compound; space group; method; result
AlWO4; No. 65; DFT-PBEsol; "cell volume V (12 atoms) 119.3 Å³; volume per atom 9.944 Å³"
Zr3Nb3O3N7; No. 8; SCAN; "cell volume V 432.0 Å³; number of atoms in the cell 32; volume per atom 13.50 Å³"
NbNiAs; No. 62; SevenNet-l3i5 (machine-learned potential); cell volume V (Z = 4) 173.0 Å³
Ca3Cu3Ga8; No. 71; DFT-r2SCAN; "cell volume V 498.1 Å³; number of atoms in the cell 28; volume per atom 17.79 Å³"